First-principles data

Crystal	Symmetry	Method	Result
MnCo2Al4	R-3m	DFT (r2SCAN)	E above hull 21 meV per atom; E_coh 4.28 eV atom⁻¹; DOS at the Fermi level 0.33 per eV per atom; band value of the electronic specific heat coefficient 5.39 mJ/(mol K²); theoretical density 5.03 g/cc
MgPt2Al9	I41/amd	DFT (r2SCAN)	E above hull 114 meV per atom; E_coh 4.18 eV atom⁻¹; DOS at the Fermi level 0.24 per eV per atom; band value of the electronic specific heat coefficient 6.8 mJ/(mol K²); theoretical density 5.46 g/cc; E_form (SOC) -0.392 eV atom⁻¹
CoSnSi	F-43m	DFT (PBEsol)	αV/3 (300 K) 12.79 10⁻⁶/K; overall Grueneisen parameter (T = 300 K) 2.057; isobaric heat capacity at 300 K 71.58 J/(mol K); standard entropy at 298.15 K 91.20 J/(mol K)
BaScB12	Fm-3m	DFT (r2SCAN)	E above hull 86 meV per atom; E_coh 6.11 eV atom⁻¹; DOS at the Fermi level 0.10 per eV per atom; band value of the electronic specific heat coefficient 3.4 mJ/(mol K²); theoretical density 3.59 g/cc